First-principles data

Formula & Space group & Theory & Remark & Total magnetic moment [μB/formula unit] \\
\hline
Zr$_{3}$S$_{4}$ & Amm2 & r²SCAN & - & 0.00 \\
C15 TaCo2 & Fd-3m & GGA-PBEsol & - & 0.56 \\
V$_{2}$SrLiF$_{11}$ & I4/m & PBE+U & - & 0.00 \\
CdNa$_{7}$ & Fm$\bar{3}$m & r²SCAN & - & 0.00 \\
Ga$_{2}$InN$_{3}$ & Cmc2$_{1}$ & HSE06+D3 & - & 0.00 \\
VFeMnGeN & Fmmm & HSE & doubtful: the run may have ended in a false, metastable or unconverged electronic or spin state; another spin order may be lower & 0.59 \\
NiTa$_{4}$B$_{4}$H & Immm & r²SCAN & - & 0.00 \\
VMnAsP & P3m1 & GGA-PBEsol & another spin order may be lower & 1.60 \\
AuBiNa$_{2}$O$_{4}$ & C2/m & r²SCAN & - & 0.00 \\
Bi$_{3}$LuO$_{6}$ & R3 & HSEsol & - & 0.00 \\
Cd2GeSiAs4 & I-4 & r2SCAN+rVV10 & - & 0.00 \\
W$_{12}$TaSc$_{7}$O$_{48}$ & P1 & r²SCAN & the magnetic order is undecided & 2.00 \\
Al$_{2}$RuMnMg$_{2}$ & Cmmm & GGA-PBEsol & another spin order may be lower & 2.67 \\
SrMn$_{2}$P$_{2}$O$_{8}$ & P$\bar{1}$ & r2SCAN+U & - & 0.00 \\
TaLuRa$_{2}$O$_{6}$ & P$\bar{3}$m1 & PBE0 & - & 0.00 \\
Mn$_{2}$Sr$_{3}$As$_{2}$Te$_{2}$ & R$\bar{3}$m & r²SCAN & - & 0.00 \\
InMg$_{2}$BiO$_{6}$ & R3 & r²SCAN & - & 0.00 \\
NpOI & P4/nmm & HSE06+D3(BJ) & other calculations of this phase find no net moment & 4.00 \\
In3SbTe2 & Immm & r²SCAN & - & 0.00 \\
UCaLiBr$_{6}$ & P$\bar{3}$1c & r2SCAN+U & - & 3.00 \\
YGeSbTe$_{4}$ & Pnma & r²SCAN & - & 0.00 \\
Ir$_{3}$NiGe$_{4}$ & Pm & r²SCAN & - & 0.00 \\
Co$_{4}$NbTa & P6$_{3}$mc & SOGGA & another spin order may be lower & 2.44 \\
TeO$_{3}$ & Cmcm & r²SCAN & - & 0.00 \\